Simulation summary

Task: estimate the r2SCAN result for YAsO₄ (space group P2₁/c).
Answer: average partial charge on yttrium by Bader partitioning 2.35 e, average partial charge on arsenic by Bader partitioning 2.83 e and average partial charge on oxygen by Bader partitioning -1.29 e

Q: What does r2SCAN give for LaSbO₄ (space group P2₁/c)?
A: The average partial charge on lanthanum by Bader partitioning is 2.26 e, the average partial charge on antimony by Bader partitioning is 3.04 e and the average partial charge on oxygen by Bader partitioning is -1.33 e.

Q: What does r2SCAN give for Zn₂Co₄Fe (space group Cmmm)?
A: The average partial charge on iron by Bader partitioning is 0.25 e, the average partial charge on cobalt by Bader partitioning is -0.09 e and the average partial charge on zinc by Bader partitioning is 0.06 e.

Q: What does r2SCAN give for Ni₅Si (space group Amm2)?
A: The average partial charge on nickel by Bader partitioning is -0.08 e and the average partial charge on silicon by Bader partitioning is 0.41 e.

Q: What does r2SCAN+U give for MoLaO₄ (space group P4/nbm)?
A: The average partial charge on lanthanum by Bader partitioning is 2.24 e, the average partial charge on molybdenum by Bader partitioning is 2.55 e and the average partial charge on oxygen by Bader partitioning is -1.20 e.

Task: estimate the r2SCAN+rVV10 result for SnLa₃As (space group Pnma).
Answer: average partial charge on lanthanum by Bader partitioning 1.25 e, average partial charge on tin by Bader partitioning -1.92 e and average partial charge on arsenic by Bader partitioning -1.82 e

Task: estimate the r2SCAN+U result for maricite-type FeNaPO₄.
Answer: average partial charge on sodium by Bader partitioning 0.88 e, average partial charge on iron by Bader partitioning 1.53 e, average partial charge on phosphorus by Bader partitioning 3.86 e and average partial charge on oxygen by Bader partitioning -1.57 e

Task: estimate the r2SCAN result for α-AlNaO₂ (space group R3̄m).
Answer: average partial charge on sodium by Bader partitioning 0.86 e, average partial charge on aluminum by Bader partitioning 2.58 e and average partial charge on oxygen by Bader partitioning -1.72 e

Q: What does r2SCAN give for CdSrPF (space group P4/nmm)?
A: The average partial charge on strontium by Bader partitioning is 1.63 e, the average partial charge on cadmium by Bader partitioning is 0.48 e, the average partial charge on phosphorus by Bader partitioning is -1.24 e and the average partial charge on fluorine by Bader partitioning is -0.87 e.

Task: estimate the r2SCAN result for ZrAs (space group Fm3̄m).
Answer: average partial charge on zirconium by Bader partitioning 1.67 e and average partial charge on arsenic by Bader partitioning -1.67 e

Q: What does r2SCAN give for Mn₃Si (space group I4/mmm)?
A: The average partial charge on manganese by Bader partitioning is 0.20 e and the average partial charge on silicon by Bader partitioning is -0.61 e.

Q: What does r2SCAN+rVV10 give for C17H13NO (space group P-1)?
A: The average partial charge on carbon by Bader partitioning is 0.08 e, the average partial charge on hydrogen by Bader partitioning is 0.09 e, the average partial charge on oxygen by Bader partitioning is -1.26 e and the average partial charge on nitrogen by Bader partitioning is -1.36 e.

Task: estimate the r2SCAN result for Ga₃AgCa₃Ge₂ (space group P6̄2m).
Answer: average partial charge on calcium by Bader partitioning 1.35 e, average partial charge on silver by Bader partitioning -0.83 e, average partial charge on gallium by Bader partitioning -0.19 e and average partial charge on germanium by Bader partitioning -1.33 e

Q: What does r2SCAN+rVV10 give for MnAg₄Te₄ (space group I4̄2m)?
A: The average partial charge on silver by Bader partitioning is 0.10 e, the average partial charge on manganese by Bader partitioning is 0.95 e and the average partial charge on tellurium by Bader partitioning is -0.34 e.

Task: estimate the r2SCAN+rVV10 result for Li2CeBr6 (space group P-31c).
Answer: average partial charge on lithium by Bader partitioning 0.91 e, average partial charge on cerium by Bader partitioning 2.05 e and average partial charge on bromine by Bader partitioning -0.64 e

Task: estimate the r2SCAN+rVV10 result for TlGeSbSe3 (space group P21/m).
Answer: average partial charge on thallium by Bader partitioning 0.56 e, average partial charge on germanium by Bader partitioning 0.56 e, average partial charge on antimony by Bader partitioning 1.05 e and average partial charge on selenium by Bader partitioning -0.72 e

Q: What does r2SCAN give for NiFe₅Hf₆ (space group Immm)?
A: The average partial charge on hafnium by Bader partitioning is 1.30 e, the average partial charge on iron by Bader partitioning is -1.29 e and the average partial charge on nickel by Bader partitioning is -1.33 e.

Q: What does r2SCAN give for GaSrGe₂ (space group P3̄m1)?
A: The average partial charge on strontium by Bader partitioning is 1.37 e, the average partial charge on gallium by Bader partitioning is 0.31 e and the average partial charge on germanium by Bader partitioning is -0.84 e.

Task: estimate the r2SCAN result for Sc₂YLa (space group Fm3̄m).
Answer: average partial charge on lanthanum by Bader partitioning 0.28 e, average partial charge on yttrium by Bader partitioning 0.78 e and average partial charge on scandium by Bader partitioning -0.53 e

Q: What does r2SCAN give for Al₅InSc₂ (space group Amm2)?
A: The average partial charge on scandium by Bader partitioning is 1.33 e, the average partial charge on indium by Bader partitioning is -1.01 e and the average partial charge on aluminum by Bader partitioning is -0.33 e.

Task: estimate the r2SCAN+rVV10 result for C₁₄H₈N₂S₂ (space group P2₁/c).
Answer: average partial charge on carbon by Bader partitioning 0.10 e, average partial charge on hydrogen by Bader partitioning 0.07 e, average partial charge on nitrogen by Bader partitioning -1.26 e and average partial charge on sulfur by Bader partitioning 0.31 e

Task: estimate the r2SCAN result for Nb2RhIrSn2 (space group Pm).
Answer: average partial charge on niobium by Bader partitioning 1.35 e, average partial charge on rhodium by Bader partitioning -1.42 e, average partial charge on iridium by Bader partitioning -1.77 e and average partial charge on tin by Bader partitioning 0.24 e

Q: What does r2SCAN give for OsEu₂H₆ (space group Fm3̄m)?
A: The average partial charge on europium by Bader partitioning is 1.45 e, the average partial charge on osmium by Bader partitioning is 0.00 e and the average partial charge on hydrogen by Bader partitioning is -0.48 e.

Task: estimate the r2SCAN result for Cr₂PmNaO₈ (space group I4̄m2).
Answer: average partial charge on sodium by Bader partitioning 0.91 e, average partial charge on promethium by Bader partitioning 2.31 e, average partial charge on chromium by Bader partitioning 2.20 e and average partial charge on oxygen by Bader partitioning -0.95 e